Calculated properties

Compound, Theory, Remark, Harmonic heat capacity (100 K) [J/(g K)], Harmonic heat capacity (150 K) [J/(g K)], Harmonic heat capacity (200 K) [J/(g K)], Harmonic heat capacity (250 K) [J/(g K)], Harmonic heat capacity (300 K) [J/(g K)], Harmonic heat capacity (400 K) [J/(g K)]
amorphous InSiOx (In:Si = 71:29), r2SCAN+rVV10, a learned potential made the glass, 0.183, 0.264, 0.328, 0.376, 0.413, 0.464